Computed values

Rh(111) contact to monolayer MoSi2N4 by r²SCAN+rVV10 → work of adhesion W_adh for rigid separation 0.542 J/m^2, vertical distance between the monolayer and the surface 3.06 angstrom, work function Φ of the contact 5.28 eV, VL shift on addition of the two-dimensional layer -1.01 eV
WSi2(110) contact to monolayer α-In2Se3 (octahedral In down) by r²SCAN+rVV10 (remark: the sheet didn't stay whole) → work of adhesion W_adh for rigid separation 1.33 J/m^2, vertical distance between the monolayer and the surface 2.47 angstrom, work function Φ of the contact 4.29 eV
Re(0001) contact to monolayer PtSe2 by r²SCAN+rVV10 → work of adhesion W_adh for rigid separation 1.766 J/m^2, vertical distance between the monolayer and the surface 2.372 angstrom, work function Φ of the contact 4.988 eV
VTe2 contact to monolayer phosphorene by r²SCAN+rVV10 → work of adhesion W_adh for rigid separation 0.313 J/m^2, vertical distance between the monolayer and the surface 3.57 angstrom, work function Φ of the contact 4.79 eV, VL shift on addition of the two-dimensional layer 0.100 eV
monolayer InSe on TiSe2 by r²SCAN+rVV10 → work of adhesion W_adh for rigid separation 0.233 J/m^2, vertical distance between the monolayer and the surface 3.40 angstrom, work function Φ of the contact 5.51 eV, VL shift on addition of the two-dimensional layer -0.124 eV
monolayer MoS2 on W(111) by r²SCAN+rVV10 (remark: the sheet didn't stay whole) → work of adhesion W_adh for rigid separation 2.511 J/m^2, vertical distance between the monolayer and the surface 1.777 angstrom, work function Φ of the contact 4.232 eV, VL shift on addition of the two-dimensional layer 0.640 eV
TiSe2 contact to monolayer SnS by r²SCAN+rVV10 → work of adhesion W_adh for rigid separation 0.341 J/m^2, vertical distance between the monolayer and the surface 3.169 angstrom, work function Φ of the contact 5.512 eV, VL shift on addition of the two-dimensional layer -0.614 eV
NbS2 contact to monolayer MoTe2 by r²SCAN+rVV10 → work of adhesion W_adh for rigid separation 0.367 J/m^2, vertical distance between the monolayer and the surface 3.42 angstrom, work function Φ of the contact 6.30 eV, VL shift on addition of the two-dimensional layer -1.18 eV
Bi(01-12) contact to monolayer GaTe by r²SCAN+rVV10 → work of adhesion W_adh for rigid separation 0.282 J/m^2, work function Φ of the contact 4.103 eV, VL shift on addition of the two-dimensional layer -0.076 eV
TiN(100) contact to monolayer Bi2Te3 by r²SCAN+rVV10 → work of adhesion W_adh for rigid separation 0.640 J/m^2, vertical distance between the monolayer and the surface 3.08 angstrom, work function Φ of the contact 2.88 eV, VL shift on addition of the two-dimensional layer 1.20 eV
In(001) contact to monolayer WS2 by r²SCAN+rVV10 → work of adhesion W_adh for rigid separation 0.377 J/m^2, vertical distance between the monolayer and the surface 3.235 angstrom, work function Φ of the contact 4.066 eV, VL shift on addition of the two-dimensional layer 0.274 eV
Re(0001) contact to monolayer GeSe by r²SCAN+rVV10 (remark: the sheet didn't stay whole) → work of adhesion W_adh for rigid separation 2.447 J/m^2, vertical distance between the monolayer and the surface 2.351 angstrom, work function Φ of the contact 5.038 eV, VL shift on addition of the two-dimensional layer -0.650 eV